Na2HgI4 (P-4m2) by HSE06 -> volume of the conventional unit cell 318.4 Å³, number of atoms in the cell 7
Cu2In2SiGeSe8 (C2) by PBEsol -> volume of the conventional unit cell (28 atoms) 689.6 Å³
Cs3Sc(BO3)2 (P2_1) by r2SCAN -> volume of the conventional unit cell 483.4 Å³, number of formula units Z 2
ZnRh2O4 spinel by r2SCAN -> volume of the conventional unit cell 618.6 Å³, number of atoms in the cell 56
Ag8Pb (I4/mmm) by LDA -> volume of the conventional unit cell 308.1 Å³, number of atoms in the cell 18, volume per atom 17.12 Å³
TiNiPt2Ga2 (Amm2) by PBEsol -> volume of the conventional unit cell 168.6 Å³, number of atoms in the cell 12
Mn2TiS4 (Cm) by PET-OMat-S (machine-learned potential) -> volume of the conventional unit cell (14 atoms) 219.9 Å³
Sr2SeS (P4/nmm) by r2SCAN+rVV10 -> volume of the conventional unit cell 230.6 Å³, number of formula units Z 2
SrRu2NbO6 (Fm-3m) by PBEsol -> volume of the conventional unit cell 458.1 Å³, number of atoms in the cell 40
W2Nb2Ge3Si5 (P4mm) by LDA -> volume of the conventional unit cell 170.4 Å³, number of formula units Z 1, volume per atom 14.20 Å³
TiPtS2Se2 (C2/m) by PBE+D3(BJ) -> volume of the conventional unit cell (12 atoms) 233.9 Å³
Hg3ZnS2Te2 (P3m1) by SevenNet-l3i5+D3(BJ) (machine-learned potential) -> volume of the conventional unit cell 228.8 Å³, number of formula units Z 1, volume per atom 28.60 Å³